{"compound": "hR6-CaSi2", "method": "r2SCAN", "rms displacement along one axis at 0 K (Ca) [Å]": 0.052, "rms displacement along one axis at 0 K (Si) [Å]": 0.051}
{"compound": "Ca6N2Te3", "space_group": "R-3c, rhombohedral", "method": "r²SCAN+rVV10", "rms displacement along one axis at 0 K (Ca) [Å]": 0.052, "rms displacement along one axis at 0 K (N) [Å]": 0.060, "rms displacement along one axis at 0 K (Te) [Å]": 0.039}
{"compound": "Zr2NiP2", "space_group": "P6_3/mmc, hexagonal", "method": "r2SCAN", "rms displacement along one axis at 0 K (Zr) [Å]": 0.036, "rms displacement along one axis at 0 K (Ni) [Å]": 0.040, "rms displacement along one axis at 0 K (P) [Å]": 0.043}
{"compound": "Ca4OCl6", "space_group": "P6_3mc, hexagonal", "method": "r2SCAN", "rms displacement along one axis at 0 K (Ca) [Å]": 0.056, "rms displacement along one axis at 0 K (O) [Å]": 0.058, "rms displacement along one axis at 0 K (Cl) [Å]": 0.060}
{"compound": "Li2NiO2", "space_group": "Immm, orthorhombic", "method": "r²SCAN+U", "rms displacement along one axis at 0 K (Li) [Å]": 0.078, "rms displacement along one axis at 0 K (Ni) [Å]": 0.038, "rms displacement along one axis at 0 K (O) [Å]": 0.053}
{"compound": "HfZrC2", "space_group": "P4/mmm, tetragonal", "method": "r2SCAN", "rms displacement along one axis at 0 K (Hf) [Å]": 0.026, "rms displacement along one axis at 0 K (Zr) [Å]": 0.030, "rms displacement along one axis at 0 K (C) [Å]": 0.052}
{"compound": "KEuMo2O8", "space_group": "P-1, triclinic", "method": "r2SCAN", "rms displacement along one axis at 0 K (K) [Å]": 0.060, "rms displacement along one axis at 0 K (Eu) [Å]": 0.033, "rms displacement along one axis at 0 K (Mo) [Å]": 0.037, "rms displacement along one axis at 0 K (O) [Å]": 0.063}
{"compound": "SrCu2O2", "space_group": "I41/amd", "method": "r2SCAN", "rms displacement along one axis at 0 K (Sr) [Å]": 0.043, "rms displacement along one axis at 0 K (Cu) [Å]": 0.050, "rms displacement along one axis at 0 K (O) [Å]": 0.063}